With LDA, we obtain for CuAl7 [Pmmm] a volume of the unit cell of 121.2 Å³, a number of atoms in the cell of 8 and a volume per atom of 15.15 Å³.

Calculations on Ag18In8GaAl9O36 [P-3m1] with r2SCANh yield a volume of the unit cell (72 atoms) of 906.5 Å³.

Calculations on TaNb2Ni2Al7 [Cm] with PET-OMat-S (machine-learned potential) yield a unit cell volume (24 atoms) of 365.8 Å³ and a volume per atom of 15.24 Å³.

Calculations on Sn2GeSiO8 [P2/m] with MACE-MPA-0 (machine-learned potential) yield a volume of the unit cell of 128.0 Å³ and a number of formula units Z of 1.

Calculations on ZnHgS2 [P-4m2] with PBE+D4 yield a unit-cell volume (4 atoms) of 90.48 Å³.

With LAK, we obtain for antiperovskite Sc3SnC a volume of the conventional unit cell of 95.32 Å³ and a number of atoms in the cell of 5.

With PBE, we obtain for Bi2SeS2 [Pnma] a unit cell volume (20 atoms) of 548.9 Å³ and a volume per atom of 27.44 Å³.

With r2SCAN, we obtain for Sc2V4O9 [P-3c1] a cell volume V of 317.4 Å³, a number of atoms in the cell of 30 and a volume per atom of 10.58 Å³.